Crystal	Space group	System	Functional	Remark	Result
Sc$_5$O$_6$	C2/m, monoclinic	(131) facet	r2SCAN meta-GGA	-	surface energy σ 1.1 J m⁻²
U$_3$Ni$_3$Sn$_4$	I-43d, cubic	-	r2SCAN meta-GGA	-	λ$_{dip}$ (reflectance) 410 nm; reflectance at the dip minimum 43 %
ordered MgS$_{0.8}$Te$_{0.2}$	I-4m2, tetragonal	-	GGA-PBEsol	-	wavenumber of the lowest-lying optical phonon at the Brillouin zone centre (negative if imaginary) 47.63 1/cm; ε$_∞$ (isotropic average) 4.521; long-wavelength refractive index n$_∞$ averaged over polarisation directions 2.126; extraordinary minus ordinary refractive index -0.004
MgCdTe2	R3m	neutral Cd vacancy, Cd-rich	r2SCAN+rVV10	-	formation energy E$_f$ 3.2 eV
KSb2	C2/m	-	r2SCAN with spin–orbit coupling	The undoped crystal's own electrons and holes change the coefficient by 10 μV/K or more up to 10¹⁹ per cm³ at 600 K and up to 10²⁰ at 900 K, and the second set's often at heavier doping and lower temperature too. Those values, of which some even have their sign reversed, hang on the gap, and on giving electrons and holes the same relaxation time. r2SCAN usually makes a gap too narrow. HSE06 gives these bands a gap of 0.64 eV	undoped Seebeck coefficient along the best-conducting direction at 300 K -477 uV/K; undoped Seebeck coefficient along the best-conducting direction at 600 K -266 uV/K; undoped Seebeck coefficient along the best-conducting direction at 900 K -196 uV/K; Seebeck coeff. (intrinsic, 2nd most conductive direction, 300 K) -217 uV/K; Seebeck coeff. (intrinsic, 2nd most conductive direction, 600 K) -61 uV/K; Seebeck coeff. (intrinsic, 2nd most conductive direction, 900 K) 8 uV/K
Pr2Zn3Ge6	Cmcm	-	r2SCAN meta-GGA	metallic, and in good metals electrons carry most of the heat	ratio of bulk to shear moduli (K/G) 1.54; speed of longitudinal sound waves 4.66 km/s; shear-wave speed c$_s$ 2.75 km/s; average sound speed v$_{avg}$ 3.04 km/s; Θ$_D$ 334 K; minimum lattice contribution to the thermal conductivity 0.77 W/m-K
ZnBe$_3$Te$_4$	P-43m, cubic	-	r2SCAN meta-GGA	-	elastic modulus c$_{11}$ 91.8 GPa; elastic modulus c$_{12}$ 39.0 GPa; elastic modulus c$_{44}$ 45.5 GPa
Ta$_3$W$_3$Mo$_2$	Immm, orthorhombic	+2.4% uniaxial strain along [001]	GGA-PBEsol	-	density of states N(E) averaged over approximately E$_F$ ± 0.2 eV 0.483 states/eV per atom; ΔE vs. the undeformed cell 8.578 meV atom⁻¹; uniaxial stress (+ tensile, − compressive) 6.918 GPa
amorphous Si77N18C5 at 2.630 g/cm³	-	-	r2SCAN+rVV10	a learned potential made the glass	Cahill-Pohl minimum thermal conductivity at 300 K 1.2 W/m-K; high-temperature limit of the Cahill-Pohl minimum thermal conductivity 1.6 W/m-K; longitudinal sound velocity 8.39 km/s; transverse sound velocity 4.73 km/s
HfTiFe$_3$Ga	R3m, rhombohedral	-	r2SCAN meta-GGA	-	largest atomic magnetic moment 2.27 μ_B; saturation magnetic polarisation J$_s$ 0.55 T; absolute value of the spin polarization at E$_F$ 7 %
CrPS$_4$	C2/m, monoclinic	-	r2SCAN+rVV10	-	formation enthalpy -0.5 eV atom⁻¹
LaYRh4Ge4	P4/mmm	-	r2SCAN meta-GGA	-	Fermi-level DOS projected onto La 5d orbitals (per eV per La atom) 0.70; Fermi-level DOS projected onto La 4f orbitals (per eV per La atom) 0.078; Fermi-level DOS projected onto Y 4d orbitals (per eV per Y atom) 0.68; Fermi-level DOS projected onto Rh 4d orbitals (per eV per Rh atom) 0.52; Fermi-level DOS projected onto Ge 4s orbitals (per eV per Ge atom) 0.028; Fermi-level DOS projected onto Ge 4p orbitals (per eV per Ge atom) 0.27